Simulation summary

When Co2PdP (Cmcm) is calculated with DFT (r2SCAN), the width of hyperbolic range is 0.00 eV and the mean interband ε2 from 800 to 2500 nm is 35. We ran DFT (r2SCAN) on Mg2Pt5Si (Pbam) and found that its width of hyperbolic range is 0.00 eV and its mean interband ε2 from 800 to 2500 nm is 44. When Co4In (I4/m) is calculated with DFT (r2SCAN), the width of hyperbolic range is 0.00 eV and the mean interband ε2 from 800 to 2500 nm is 27. We ran DFT (r2SCAN) on SrYMg2 (P4/mmm) and found that its width of hyperbolic range is 0.00 eV and its mean interband ε2 from 800 to 2500 nm is 29. When MgNi2Cu3 (P6/mmm) is calculated with DFT (r2SCAN), the width of hyperbolic range is 0.00 eV and the mean interband ε2 from 800 to 2500 nm is 35. We ran DFT (r2SCAN) on Sr2Pt4BiSb3 (P-4m2) and found that its width of hyperbolic range is 0.00 eV and its mean interband ε2 from 800 to 2500 nm is 33. We ran DFT (r2SCAN) on YIrIn4Ga (P4/mmm) and found that its width of hyperbolic range is 0.00 eV and its mean interband ε2 from 800 to 2500 nm is 35. When LaCu4Ge2 (Cmmm) is calculated with DFT (r2SCAN), the width of hyperbolic range is 0.00 eV and the mean interband ε2 from 800 to 2500 nm is 24. We ran DFT (r2SCAN) on Ni6SnSb (Pmm2) and found that its width of hyperbolic range is 0.00 eV and its mean interband ε2 from 800 to 2500 nm is 32. We ran DFT (r2SCAN) on SrCaAu4Sn2 (R-3m) and found that its width of hyperbolic range is 0.00 eV and its mean interband ε2 from 800 to 2500 nm is 56. We ran DFT (r2SCAN) on CuInGa (P42/mmc) and found that its width of hyperbolic range is 0.00 eV and its mean interband ε2 from 800 to 2500 nm is 26. When CaPtAu2Ga4 (R-3m) is calculated with DFT (r2SCAN), the width of hyperbolic range is 0.46 eV and the mean interband ε2 from 800 to 2500 nm is 28. We ran DFT (r2SCAN) on Sr3Pd4In4 (Immm) and found that its width of hyperbolic range is 0.00 eV and its mean interband ε2 from 800 to 2500 nm is 34. We ran DFT (r2SCAN) on CaMgAuAl (Amm2) and found that its width of hyperbolic range is 0.00 eV and its mean interband ε2 from 800 to 2500 nm is 35. When Ni8Ga2P (Immm) is calculated with DFT (r2SCAN), the width of hyperbolic range is 0.00 eV and the mean interband ε2 from 800 to 2500 nm is 46. When Ti4Zn3 (P6/mmm) is calculated with DFT (r2SCAN), the width of hyperbolic range is 0.00 eV and the mean interband ε2 from 800 to 2500 nm is 34. We ran DFT (r2SCAN) on Y3Ru2Zn4 (C2/m) and found that its width of hyperbolic range is 0.00 eV and its mean interband ε2 from 800 to 2500 nm is 39. We ran DFT (r2SCAN) on CuZnSb2 (P-3m1) and found that its width of hyperbolic range is 0.00 eV and its mean interband ε2 from 800 to 2500 nm is 41. We ran DFT (r2SCAN) on SrLaAg2 (Amm2) and found that its width of hyperbolic range is 0.00 eV and its mean interband ε2 from 800 to 2500 nm is 37. We ran DFT (r2SCAN) on SrMgRhCu (R3m) and found that its width of hyperbolic range is 0.00 eV and its mean interband ε2 from 800 to 2500 nm is 18. When La4Zn2InAl (R-3m) is calculated with DFT (r2SCAN), the width of hyperbolic range is 0.00 eV and the mean interband ε2 from 800 to 2500 nm is 39. We ran DFT (r2SCAN) on ZrPt2Zn2 (I4/mmm) and found that its width of hyperbolic range is 0.00 eV and its mean interband ε2 from 800 to 2500 nm is 33. When Sr2Au3ZnAl4 (P-4m2) is calculated with DFT (r2SCAN), the width of hyperbolic range is 0.00 eV and the mean interband ε2 from 800 to 2500 nm is 32. We ran DFT (r2SCAN) on LaNi (Cmcm) and found that its width of hyperbolic range is 0.00 eV and its mean interband ε2 from 800 to 2500 nm is 30. We ran DFT (r2SCAN) on NiRh4CuAl2 (P4/mmm) and found that its width of hyperbolic range is 0.00 eV and its mean interband ε2 from 800 to 2500 nm is 36. When Ba6Cd2In (Fmmm) is calculated with DFT (r2SCAN), the width of hyperbolic range is 0.00 eV and the mean interband ε2 from 800 to 2500 nm is 23. We ran DFT (r2SCAN) on Mn3Co3Ga2 (Pmmm) and found that its width of hyperbolic range is 0.00 eV and its mean interband ε2 from 800 to 2500 nm is 39. We ran DFT (r2SCAN) on Zn2GaAl3 (P63/mmc) and found that its width of hyperbolic range is 0.00 eV and its mean interband ε2 from 800 to 2500 nm is 141. When Y3MgIr2 (P4/mmm) is calculated with DFT (r2SCAN), the width of hyperbolic range is 0.00 eV and the mean interband ε2 from 800 to 2500 nm is 33. When ScAuGaAl (Pmmm) is calculated with DFT (r2SCAN), the width of hyperbolic range is 0.00 eV and the mean interband ε2 from 800 to 2500 nm is 30. We ran r²SCAN+U on Sr2FeHfO6 (P4/mmm) and found that its width of hyperbolic range is 0.00 eV and its mean interband ε2 from 800 to 2500 nm is 2.0. We ran DFT (r2SCAN) on TiNb2Mo (P4/mmm) and found that its width of hyperbolic range is 0.00 eV and its mean interband ε2 from 800 to 2500 nm is 46.